First-principles data

r2SCAN run on praseodymium cobalt boride (PrCo12B6) in #166 finished: Pr site magnetic moment without 4f moments = -0.09 μ_B, B site magnetic moment without 4f moments = -0.07 μ_B
r2SCAN run on TbCd2 intermetallic in #191 finished: Tb site magnetic moment without 4f moments = 0.10 μ_B